Within r2SCAN, Mg3Ga2S6 (No. 146) is found to have a unit cell volume (hexagonal axes, Z = 3) of 762.3 Å³.
GaAl3SbAs3 (No. 156) was studied in GFN1-xTB (tight binding), where its unit cell volume (8 atoms) equals 185.5 Å³.
AuInSSe (No. 24) was studied in MACE-MPA-0 (machine-learned potential), where its unit cell volume (16 atoms) equals 423.7 Å³.
Within PET-OMat-S (machine-learned potential), AlPS2Se2 (No. 1) is found to have a unit cell volume of 155.2 Å³ and a number of atoms in the cell of 6.